First-principles data

Within r2SCAN, YbPt₄Hg (F-43m, cubic) is found to have an E_above_hull of 0.0 meV/atom, a cohesive energy per atom of 4.91 eV per atom, a Fermi-level density of states of 1.10 per eV per atom, a bare electronic specific heat coefficient γ of 15.54 mJ/(mol K²), a mass density of 17.7 g/cm³ and a formation energy E_f calculated with spin–orbit coupling (SOC) of -0.709 eV per atom.

Within r2SCAN, TaZnAl₄ (Pmmm, orthorhombic) is found to have an E_above_hull of 120 meV/atom, a cohesive energy per atom of 4.09 eV per atom, a Fermi-level density of states of 0.30 per eV per atom, a bare electronic specific heat coefficient γ of 4.20 mJ/(mol K²), a mass density of 6.19 g/cm³ and a formation energy E_f calculated with spin–orbit coupling (SOC) of -0.125 eV per atom.

Within r2SCAN, Y₃CSb (Cmcm, orthorhombic) is found to have an E_above_hull of 0.0 meV/atom, a cohesive energy per atom of 5.34 eV per atom, a Fermi-level density of states of 0.65 per eV per atom, a bare electronic specific heat coefficient γ of 7.65 mJ/(mol K²), a mass density of 5.62 g/cm³ and a formation energy E_f calculated with spin–orbit coupling (SOC) of -0.835 eV per atom.

Sr2PtGe3 (Pmm2) was studied in r2SCAN, where its E_above_hull equals 30 meV/atom, its cohesive energy per atom equals 4.28 eV per atom, its Fermi-level density of states equals 0.34 per eV per atom, its bare electronic specific heat coefficient γ equals 4.80 mJ/(mol K²), its mass density equals 6.58 g/cm³ and its formation energy E_f calculated with spin–orbit coupling (SOC) equals -0.787 eV per atom.

Within r2SCAN, La2PdIn (P4/mmm) is found to have an E_above_hull of 68 meV/atom, a cohesive energy per atom of 4.28 eV per atom, a Fermi-level density of states of 0.76 per eV per atom, a bare electronic specific heat coefficient γ of 7.16 mJ/(mol K²) and a mass density of 7.47 g/cm³.

Within r²SCAN+U, LuPu2O6 (Immm) is found to have an E_above_hull of 3 meV/atom, a Fermi-level density of states of 0.12 per eV per atom, a bare electronic specific heat coefficient γ of 2.52 mJ/(mol K²), a mass density of 11.17 g/cm³ and a total DOS at the Fermi energy calculated with SOC of 0.13 per eV per atom.

ordered W₀.₀₆₂₅Mo₀.₉₃₇₅ (Cmmm, orthorhombic) was studied in r2SCAN, where its E_above_hull equals 3 meV/atom, its cohesive energy per atom equals 5.77 eV per atom, its Fermi-level density of states equals 0.53 per eV per atom, its bare electronic specific heat coefficient γ equals 1.26 mJ/(mol K²), its mass density equals 10.76 g/cm³ and its formation energy E_f calculated with spin–orbit coupling (SOC) equals 0.004 eV per atom.

YbPt (Pnma) was studied in r2SCAN, where its E_above_hull equals 7 meV/atom, its cohesive energy per atom equals 5.05 eV per atom, its Fermi-level density of states equals 2.19 per eV per atom, its bare electronic specific heat coefficient γ equals 10.30 mJ/(mol K²), its mass density equals 14.07 g/cm³ and its formation energy E_f calculated with spin–orbit coupling (SOC) equals -1.192 eV per atom.

Within r2SCAN, CaRh₂Zn₃ (P6/mmm, hexagonal) is found to have an E_above_hull of 41 meV/atom, a cohesive energy per atom of 3.39 eV per atom, a Fermi-level density of states of 0.34 per eV per atom, a bare electronic specific heat coefficient γ of 4.74 mJ/(mol K²) and a mass density of 7.26 g/cm³.

CdP₃ (Pmmn, orthorhombic) was studied in r2SCAN, where its E_above_hull equals 80 meV/atom, its cohesive energy per atom equals 2.89 eV per atom, its Fermi-level density of states equals 0.09 per eV per atom, its bare electronic specific heat coefficient γ equals 0.84 mJ/(mol K²) and its mass density equals 4.02 g/cm³.

SrAu₂In₆ (P4/mmm, tetragonal) was studied in r2SCAN, where its E_above_hull equals 102 meV/atom, its cohesive energy per atom equals 2.88 eV per atom, its Fermi-level density of states equals 0.43 per eV per atom, its bare electronic specific heat coefficient γ equals 9.18 mJ/(mol K²), its mass density equals 8.52 g/cm³ and its formation energy E_f calculated with spin–orbit coupling (SOC) equals -0.327 eV per atom.

HoNiSb₂ (P4/nmm, tetragonal) was studied in r2SCAN (remark: 4f levels left out), where its E_above_hull equals 66 meV/atom, its Fermi-level density of states equals 0.53 per eV per atom, its bare electronic specific heat coefficient γ equals 5.04 mJ/(mol K²), its mass density equals 8.87 g/cm³ and its formation energy E_f calculated with spin–orbit coupling (SOC) equals -0.740 eV per atom.

Within r²SCAN+rVV10, La₅SbSe₄ (I4/mmm, tetragonal) is found to have an E_above_hull of 21 meV/atom, a cohesive energy per atom of 5.58 eV per atom, a Fermi-level density of states of 0.53 per eV per atom, a bare electronic specific heat coefficient γ of 12.5 mJ/(mol K²), a mass density of 6.37 g/cm³ and a formation energy E_f calculated with spin–orbit coupling (SOC) of -2.107 eV per atom.

Sc5RuAl4 (P4/mmm) was studied in r2SCAN, where its E_above_hull equals 6 meV/atom, its cohesive energy per atom equals 4.62 eV per atom, its Fermi-level density of states equals 0.38 per eV per atom, its bare electronic specific heat coefficient γ equals 8.9 mJ/(mol K²) and its mass density equals 3.87 g/cm³.

Within r2SCAN, ScCu₂Zn (Fm-3m, cubic) is found to have an E_above_hull of 26 meV/atom, a cohesive energy per atom of 3.58 eV per atom, a Fermi-level density of states of 0.57 per eV per atom, a bare electronic specific heat coefficient γ of 5.36 mJ/(mol K²) and a mass density of 6.85 g/cm³.

Ba₂CuGa₇ (P4mm, tetragonal) was studied in r2SCAN, where its E_above_hull equals 23 meV/atom, its cohesive energy per atom equals 3.23 eV per atom, its Fermi-level density of states equals 0.30 per eV per atom, its bare electronic specific heat coefficient γ equals 7.1 mJ/(mol K²) and its mass density equals 6.30 g/cm³.

Sc₂Mg₂Tc (I4/mmm, tetragonal) was studied in r2SCAN, where its E_above_hull equals 0.0 meV/atom, its cohesive energy per atom equals 3.72 eV per atom, its Fermi-level density of states equals 0.64 per eV per atom, its bare electronic specific heat coefficient γ equals 7.55 mJ/(mol K²) and its mass density equals 3.77 g/cm³.

Within r2SCAN, ZrNb5C6 (C2/m) is found to have an E_above_hull of 9 meV/atom, a cohesive energy per atom of 7.66 eV per atom, a Fermi-level density of states of 0.34 per eV per atom, a bare electronic specific heat coefficient γ of 9.6 mJ/(mol K²) and a mass density of 7.55 g/cm³.

AmZn₃P₃ (Cmcm, orthorhombic) was studied in r2SCAN, where its E_above_hull equals 19 meV/atom, its cohesive energy per atom equals 3.05 eV per atom, its Fermi-level density of states equals 0.39 per eV per atom, its bare electronic specific heat coefficient γ equals 6.44 mJ/(mol K²), its mass density equals 6.47 g/cm³ and its formation energy E_f calculated with spin–orbit coupling (SOC) equals -0.662 eV per atom.

Zr₄Ir₃ (R-3m, rhombohedral) was studied in r2SCAN, where its E_above_hull equals 66 meV/atom, its cohesive energy per atom equals 7.13 eV per atom, its Fermi-level density of states equals 0.54 per eV per atom, its bare electronic specific heat coefficient γ equals 8.96 mJ/(mol K²), its mass density equals 11.4 g/cm³ and its formation energy E_f calculated with spin–orbit coupling (SOC) equals -0.820 eV per atom.

V₄Fe₂Si₅ (Ibam, orthorhombic) was studied in r2SCAN, where its E_above_hull equals 20 meV/atom, its cohesive energy per atom equals 5.13 eV per atom, its Fermi-level density of states equals 0.57 per eV per atom, its bare electronic specific heat coefficient γ equals 14.9 mJ/(mol K²) and its mass density equals 5.58 g/cm³.

ScMgCuAu (F-43m, cubic) was studied in r2SCAN, where its E_above_hull equals 30 meV/atom, its cohesive energy per atom equals 3.76 eV per atom, its Fermi-level density of states equals 0.52 per eV per atom, its bare electronic specific heat coefficient γ equals 4.88 mJ/(mol K²), its mass density equals 7.95 g/cm³ and its formation energy E_f calculated with spin–orbit coupling (SOC) equals -0.519 eV per atom.

Within r2SCAN, Ca₃Ir₂B (C2/c, monoclinic) is found to have an E_above_hull of 15 meV/atom, a cohesive energy per atom of 4.96 eV per atom, a Fermi-level density of states of 0.41 per eV per atom, a bare electronic specific heat coefficient γ of 5.82 mJ/(mol K²), a mass density of 6.51 g/cm³ and a formation energy E_f calculated with spin–orbit coupling (SOC) of -0.494 eV per atom.

Within r2SCAN, Sc₇Pd₂TeSe (Imm2, orthorhombic) is found to have an E_above_hull of 25 meV/atom, a cohesive energy per atom of 4.67 eV per atom, a Fermi-level density of states of 0.84 per eV per atom, a bare electronic specific heat coefficient γ of 21.8 mJ/(mol K²), a mass density of 5.13 g/cm³ and a formation energy E_f calculated with spin–orbit coupling (SOC) of -0.921 eV per atom.

Ti6PdZn (Pm-3) was studied in r2SCAN, where its E_above_hull equals 10 meV/atom, its cohesive energy per atom equals 4.44 eV per atom, its Fermi-level density of states equals 1.00 per eV per atom, its bare electronic specific heat coefficient γ equals 18.80 mJ/(mol K²) and its mass density equals 5.92 g/cm³.

Within r2SCAN, dizirconium carbide (Zr₂C) (R-3m, rhombohedral) is found to have an E_above_hull of 25 meV/atom, a cohesive energy per atom of 7.05 eV per atom, a Fermi-level density of states of 0.53 per eV per atom, a bare electronic specific heat coefficient γ of 3.72 mJ/(mol K²) and a mass density of 6.21 g/cm³.

Sc₁₁Fe₄In₉ (Cmmm, orthorhombic) was studied in r2SCAN, where its E_above_hull equals 56 meV/atom, its cohesive energy per atom equals 3.92 eV per atom, its Fermi-level density of states equals 0.47 per eV per atom, its bare electronic specific heat coefficient γ equals 26.4 mJ/(mol K²) and its mass density equals 5.95 g/cm³.

Sc₃RuRh₂ (P4/mmm, tetragonal) was studied in r2SCAN, where its E_above_hull equals 1 meV/atom, its cohesive energy per atom equals 5.81 eV per atom, its Fermi-level density of states equals 0.38 per eV per atom, its bare electronic specific heat coefficient γ equals 5.40 mJ/(mol K²) and its mass density equals 7.44 g/cm³.

Within r2SCAN, Ni₁₂GaSn₃ (P4/mmm, tetragonal) is found to have an E_above_hull of 8 meV/atom, a cohesive energy per atom of 4.44 eV per atom, a Fermi-level density of states of 0.51 per eV per atom, a bare electronic specific heat coefficient γ of 19.4 mJ/(mol K²), a mass density of 9.63 g/cm³ and a formation energy E_f calculated with spin–orbit coupling (SOC) of -0.162 eV per atom.

Ba₂Sr₃Bi₃ (P6₃/mcm, hexagonal) was studied in r²SCAN+rVV10, where its E_above_hull equals 17 meV/atom, its cohesive energy per atom equals 3.34 eV per atom, its Fermi-level density of states equals 0.13 per eV per atom, its bare electronic specific heat coefficient γ equals 2.40 mJ/(mol K²), its mass density equals 5.92 g/cm³ and its formation energy E_f calculated with spin–orbit coupling (SOC) equals -1.084 eV per atom.

Within r2SCAN, CaRh₂Ga₂ (P4/mbm, tetragonal) is found to have an E_above_hull of 88 meV/atom, a cohesive energy per atom of 4.42 eV per atom, a Fermi-level density of states of 0.32 per eV per atom, a bare electronic specific heat coefficient γ of 3.75 mJ/(mol K²) and a mass density of 7.97 g/cm³.

Within r2SCAN, NpNiSn (Pnma) is found to have an E_above_hull of 0.0 meV/atom, a cohesive energy per atom of 4.58 eV per atom, a Fermi-level density of states of 0.68 per eV per atom, a bare electronic specific heat coefficient γ of 4.83 mJ/(mol K²), a mass density of 10.99 g/cm³ and a formation energy E_f calculated with spin–orbit coupling (SOC) of -0.444 eV per atom.